DFT results

crystal	space group	theory	vibrational zero-point energy at the r²SCAN level [meV per atom]	maximum phonon wavenumber at the r2SCAN level [1/cm]	lowest cell-doubling phonon frequency (r2SCAN, negative if imaginary) [1/cm]	upper edge divided by lower edge of the lowest-frequency gap in the r2SCAN phonon spectrum (set to 1 without a gap)	volumetric heat capacity at 298 K in the harmonic approximation (r2SCAN) [MJ/(m³·K)]
CoTeO₄	P2₁/c	harmonic phonons (r2SCAN, with PBEsol+U's Born charges)	69.6	716	81	1.04	2.797